Crystal; Symmetry; Functional; Result
trigonal Cd2ZnS3; P3m1, No. 156; PBEsol; volume of the unit cell (12 atoms) 274.6 Å³
monoclinic W2Re2SeTe7; Pm, No. 6; rev-vdW-DF2; "volume of the unit cell 302.9 Å³; number of formula units Z 1"